First-principles data

With r2SCAN+rVV10, we obtain for Cs$_{3}$NpSb$_{2}$Te$_{6}$ (#12) a magnetic moment of 0.00 μB/formula unit.

With r²SCAN, we obtain for Ti$_{3}$InN (#63) a net moment of 0.00 μB/formula unit.